Simulation summary

Q: What does SevenNet-0 (machine-learned potential) give for Ca3ZnAl3Ga2 (P-62m)?
A: The volume is 21.5 Å³/atom.

Q: What does r2SCAN+rVV10 with HSE06 band edges give for R3m MoS2 (0001) on a C2/c Ta2O5 (100) substrate?
A: The valence band offset (MoS2 relative to Ta2O5) is 2.87 eV and the conduction band offset (MoS2 relative to Ta2O5) is -0.404 eV.

Task: estimate the r2SCAN + spin-orbit coupling result for Ba2NiCuAs2 (P-6m2).
Answer: μ_orb of Ni (spins ∥ c) 0.020 μ_B and Ni orbital magnetic moment (spin quantization axis along a) 0.014 μ_B

Task: estimate the DFT (r2SCAN) result for Mn2CrGeSe6 (R3).
Answer: elastic modulus c15 -1.9 GPa

Q: What does DFT (r2SCAN) give for La2FeRuGe2 (P21/m) (2 + 2 superlattice)?
A: The θD from the mean sound velocity is 262.0 K.

Q: What does r2SCAN+U give for CuZn3Fe8O16 (C2) (remark: the magnetic order is undecided)?
A: The largest local moment is 4.01 μ_B, the saturation magnetic polarisation Js is 1.20 T and the energy by which FM order is favored over the best competing order is -70 meV per magnetic atom.

Q: What does DFT (r2SCAN) give for VFePt2 (Pmmn)?
A: The total DOS at the Fermi energy calculated with SOC is 0.49 per eV per atom and the spin-orbit-corrected cohesive energy E_coh is 5.42 eV/atom.

Task: estimate the hybrid DFT (HSE06) result for the Ca4GeN4 (-113) surface (P-1) (outermost layer CaN, subsurface Ca3GeN3, from the bulk band edges).
Answer: surface electron affinity (EA) 1.23 eV

Task: estimate the r2SCAN+rVV10 result for the (001) surface of BaSe3 (P-421m) (ending in 2 Se over Se).
Answer: surface energy 0.54 J m-2

Task: estimate the DFT (r2SCAN) result for Sr3VN3 (Cmcm).
Answer: phonon free energy Fph(50 K) 50 meV/atom, phonon free energy Fph(100 K) 48 meV/atom, phonon free energy Fph(200 K) 33 meV/atom, phonon free energy Fph(298 K) 10 meV/atom, phonon free energy Fph(600 K) -100 meV/atom and phonon free energy Fph(1000 K) -304 meV/atom

Q: What does DFT (r2SCAN) give for Ta3Mo2 (I4/mmm)?
A: The L* is 80, the colour parameter a* is 0.00, the b* value is 3 and the colour coordinate C* (CIELAB) is 3.

Q: What does r2SCAN+rVV10 shifted to the HSE06 gap give for C8H28Cl8N4O2Sn (P-1)?
A: The n (λ = 589 nm, E at 18° to a) is 1.71, the principal refractive index at 589 nm (32° from b) is 1.72 and the refractive index at 29° from [001] at a wavelength of 589 nm is 1.73.

Task: estimate the DFT (r2SCAN) result for neutral W_Hf in HfWC (P31m) (27-atom cell).
Answer: electronic DOS in a window of about ±0.4 eV centered on the Fermi energy 0.370 states/eV per atom

Q: What does r2SCAN+rVV10 give for VCl5 (vanadium pentachloride) (P-1)?
A: The phonon free energy Fph(50 K) is 36 meV/atom, the phonon free energy Fph(100 K) is 31 meV/atom, the phonon free energy Fph(200 K) is 12 meV/atom, the phonon free energy Fph(298 K) is -18 meV/atom, the phonon free energy Fph(600 K) is -151 meV/atom and the phonon free energy Fph(1000 K) is -385 meV/atom.

Q: What does DFT (r2SCAN) give for MnNiAs (Pnma)?
A: The occupation n_3d per Mn atom is 5.5, the occupied Mn 3d band center relative to the Fermi level is -3.51 eV, the occupation n_3d per Ni atom is 8.9, the occupied Ni 3d band center relative to the Fermi level is -2.43 eV, the occupation n_4s per As atom is 1.7 and the occupied As 4s band center relative to the Fermi level is -12.68 eV.

Q: What does hybrid DFT (HSE06) give for SnHgSe2 (I-42d)?
A: The volume is 33.8 Å³/atom.

Q: What does DFT-PBEsol give for Ir (iridium) (-0.8% uniaxial strain along [110])?
A: The intrinsic resistivity at 300 K is 4.2 μΩ-cm.
In the lab, unstrained Ir (Fm-3m) shows a resistivity of 5.3 μΩ cm (298 K, near room temperature).

Q: What does r2SCAN+U+rVV10 give for the (210) surface of LiCrF6 (Pna21)?
A: The surface energy is 0.21 J m-2.

Task: estimate the r2SCAN+rVV10 result for BaIn3Bi2 (C2/m).
Answer: plasma frequency 3.17 eV, rms Fermi velocity ⟨v_F²⟩^(1/2) 5.00 ×10⁵ m/s, interconnect figure of merit ρλ 27.3 ×10⁻¹⁶ Ω m², ħω_p,min 2.31 eV, plasma frequency along the direction where it is highest 3.59 eV and resistivity scaling figure of merit ρλ for the best axis 22.3 ×10⁻¹⁶ Ω m²

Q: What does r2SCAN+rVV10 give for Ag2HgSiTeS3 (Cm)?
A: The theoretical band gap Eg is 0.53 eV.

Task: estimate the r2SCAN+rVV10 result for P212121 BeO2H2(001) on F-43m BAs(110).
Answer: work of separation (WoS) 0.99 J m-2, minimum distance across the interface d_min 1.52 angstrom and interface dipole barrier -1.85 eV

Q: What does hybrid DFT (HSE06) give for LaAuTe2 (Pnnm)?
A: The volume is 35.0 Å³/atom.

Q: What does DFT-PBEsol give for Ba2Zr2AsP (Imma)?
A: The min. optical phonon freq. at Γ (imag. as negative) is 57.51 1/cm.

Task: estimate the DFT (r2SCAN) result for YbCu4Al8 (I4/mmm).
Answer: maximum phonon frequency 393 1/cm, mean phonon frequency 217 1/cm, θD (from mean phonon frequency) 417 K, maximum phonon gap width Δω_max 19 1/cm, vibrational energy at 0 K 40.4 meV/atom and specific isochoric heat capacity cv at T = 298 K 0.455 J g⁻¹ K⁻¹